Computed values

* Pt2Ti (Cmcm): DFT-r2SCAN DOS at EF 0.82 per eV per atom
* Al2O9Sr3V (P-3m1): DFT-r2SCAN magnitude of CQ(V) 0.102 MHz, highest ν_NQR(V) 0.022 MHz
* CuC2N3 (copper(I) dicyanamide) (Cmcm), uniaxial strain ∥ [001]: -1%: rev-vdW-DF2 mean atomic volume 13.4 Å^3/atom
* As4Cd2Si (Pnma): DFT-r2SCAN me* along b 0.20 m0, electron mass parallel to the c-axis 0.43 m0, me* along a 0.57 m0
* CaO4Rh2 (Pnma), electrons: HSE06 + SOC S (600 K, doping 1e+18 cm⁻³) -624 μV/K, S (600 K, doping 1e+19 cm⁻³) -428 μV/K, S (600 K, doping 1e+20 cm⁻³) -245 μV/K, S (600 K, doping 1e+21 cm⁻³) -129 μV/K
* La2Rh4PdSn3 (P-4m2), 119Sn Mössbauer spectrum: DFT-r2SCAN mean isomer shift δ with respect to CaSnO3 or SnO2 1.72 mm/s
* Ba4N2HBr (R-3m), neutral Ba vacancy (6-fold site), 32-atom cell, from the pure elements: DFT-r2SCAN formation energy 3.84 eV
* Sc2Zr2BiSb (I4mm): DFT-r2SCAN net magnetic moment μ 0.00 μB/atom